DFT results

CdTe (cadmium(II) telluride) (ε_biax = -1% in the (001) plane) was studied in HSE06@PBE, where its theoretical band gap equals 1.45 eV. As measured, unstrained CdTe (zincblende, F-43m) has a band gap of 1.56 eV (300 K).